Simulation summary

According to DFT (r2SCAN), Sb substituting for Sn in C15b SnCu4Mg (1 of 4 replaced) has a lattice parameter a of 7.001 Å, a ⟨d_NN⟩ (dopant site, 16-fold coordination) of 2.952 Å and an atomic volume change ΔΩ/Ω_0 of 0.478 %. According to r²SCAN+rVV10, Cs3LaP2S8 (space group P21) has a formation energy relative to the convex hull of 0.0 meV atom⁻¹, an E_coh of 4.07 eV/atom and a density of 3.50 g/cm³. According to r²SCAN+rVV10, USeCl (space group P-1) has a magnetization M of 1.00 μ_B/atom. At the r²SCAN+rVV10 level, antimony-121 Mössbauer spectra of Pt2SbTe3 (space group P-3m1) shows a Sb Mössbauer isomer shift with respect to InSb of -1.92 mm/s, an e²qQ for Sb of -5.33 mm/s, a Sb-site V_zz of 12.2 ×10²¹ V/m² and a Sb quadrupolar asymmetry parameter η_Q of 0.00. According to DFT (r2SCAN), Pt6La2Si (space group C2/m) has an unscreened free-carrier plasma energy ħω_p of 3.70 eV, a minimum principal-axis bare plasma energy ħω_p,min of 3.27 eV, a lowest bulk plasmon energy of 12.73 eV, a plasmonic figure of merit −ε′/ε″ at 633 nm of 0.06, a total solar absorptance of an opaque surface of 44 % and a daylight transmission at 10 nm thickness of 22 %. According to r²SCAN+rVV10 with HSE06 band edges, NaI(100) on a PrBr3(11-20) substrate (remark: 4f levels left out) has a VBO (NaI − PrBr3) of 1.75 eV and a CBO (NaI − PrBr3) of 1.91 eV. According to DFT (r2SCAN), SnInO3 (space group P-31m) has a lattice thermal conductivity along the a axis at 300 K from the Boltzmann transport equation with r2SCAN of 24.79 W/(m K), a κ_L along b at 300 K (r2SCAN, phonon BTE) of 24.79 W/(m K), a κ_ph ∥ c (300 K, BTE, r2SCAN) of 9.95 W/(m K), a mean free path above which phonons carry half of the heat at 300 K (Boltzmann transport, r²SCAN) of 244.4 nm, an average lattice thermal conductivity κ_L at 300 K without isotope scattering (Boltzmann transport equation, r2SCAN) of 20.07 W/(m K) and a four-phonon contribution to the total scattering rate of heat-carrying phonons at 300 K (BTE, r2SCAN) of 5.0 %. At the DFT (r2SCAN) level, Be2NaK3H8 (space group P-3m1) shows an in-plane (ab) hole effective mass of 3.4 m_0 and a hole mass parallel to the c-axis of 1.0 m_0. According to DFT (r2SCAN), Sc4SiN2S (space group P-6m2) has an optical reflectivity R at 450 nm of 40 %, an optical reflectivity R at 550 nm of 45 %, an optical reflectivity R at 633 nm of 49 % and an optical reflectivity R at 650 nm of 50 %. According to DFT (r2SCAN), Mg4Ru5P2 (space group Pbam) has an interband imaginary permittivity ε″ at 0.5 eV of 27, an interband imaginary permittivity ε″ at 0.75 eV of 22, an interband imaginary permittivity ε″ at 1 eV of 23, an interband imaginary permittivity ε″ at 1.25 eV of 22, an interband imaginary permittivity ε″ at 1.5 eV of 17 and an interband imaginary permittivity ε″ at 2 eV of 14. At the r²SCAN+U level, TcFeF6 (space group P-1) shows a d_NN(Tc–F) of 1.94 Å and a d_NN(Fe–F) of 2.05 Å. At the r²SCAN with HSE06 band edges level, Mg substituting for La in Ta3LaO9 (space group C2/m) (in the growth regime where the defect forms most readily) (remark: further charges may be stable) shows a charge-state +1 formation energy (E_F at the VB maximum) of 2.23 eV and a charge-state -1 formation energy (E_F at the VB maximum) of 3.76 eV. At the DFT (r2SCAN) level, BaIrSn2Ge (space group I4mm) shows a D(E_F) with spin-orbit interaction of 0.42 per eV per atom. According to DFT (r2SCAN), Cu8Zr3 (space group Pnma) has a cell volume per atom of 14.3 Å³/atom. According to DFT (r2SCAN), AlSc2Ge2 (space group Immm) has an interband imaginary permittivity ε″ at 3 eV of 15 and an interband imaginary permittivity ε″ at 5 eV of 9.7. According to DFT (r2SCAN), ordered Ba0.5Ca0.5Sn3 (space group P-6m2) has a plasma energy of 5.14 eV, an rms electron group velocity at E_F of 8.88 ×10⁵ m/s, a bulk resistivity × electron mean free path of 18.3 ×10⁻¹⁶ Ω m², a smallest principal plasma frequency of 3.00 eV, a Drude plasma energy (maximum over directions) of 7.83 eV and a ρλ along the most favorable axis of 8.64 ×10⁻¹⁶ Ω m². According to r²SCAN+U, Ra2Cu(PO4)2 (space group C2/m) has an average volume of radium atoms by Bader partitioning of 28.8 Å³, an average volume of copper atoms by Bader partitioning of 13.6 Å³, an average volume of phosphorus atoms by Bader partitioning of 2.9 Å³ and an average volume of oxygen atoms by Bader partitioning of 16.4 Å³. According to hybrid DFT (HSE06), ZnW2O4 (space group Fd-3m) (-0.75% equibiaxial strain in (111)) has a calculated bandgap of 0.00 eV. At the r²SCAN+U level, AgCoInF6 (space group P-31c) shows a Co local moment of 2.65 μ_B. According to DFT (r2SCAN), Pu3KCs4O12 (space group Immm) has a total spin moment (SOC included) of 2.73 μB per formula unit. At the DFT (r2SCAN) level, Cu2Sr2SbP (space group P-6m2) shows an average volume of strontium atoms by Bader partitioning of 19.1 Å³, an average volume of copper atoms by Bader partitioning of 18.9 Å³, an average volume of antimony atoms by Bader partitioning of 35.0 Å³ and an average volume of phosphorus atoms by Bader partitioning of 30.0 Å³. According to DFT (r2SCAN), a neutral O monovacancy in Ru3Sr4O10 (space group Cmce) (8f site at (0, 0.2, 0.3), O-rich conditions) has an unrelaxed defect formation energy of 4.19 eV and a total moment difference (final − initial) of 0.0 μ_B. At the DFT (LDA) level, a two-dimensional structure of Sn3Ti2Se10 (space group C2/m) (1-layer) shows a WF of 6.09 eV. According to r²SCAN with spin–orbit coupling, electrons in AlVO4 (space group P-1) (remark: The electrons are so heavy that they may hop rather than move in bands, which the calculation assumes) has an absolute Seebeck coefficient S(T = 900 K) at doping level N = 1e+18 cm⁻³ of -885 uV/K, an absolute Seebeck coefficient S(T = 900 K) at doping level N = 1e+19 cm⁻³ of -686 uV/K, an absolute Seebeck coefficient S(T = 900 K) at doping level N = 1e+20 cm⁻³ of -488 uV/K and an absolute Seebeck coefficient S(T = 900 K) at doping level N = 1e+21 cm⁻³ of -289 uV/K.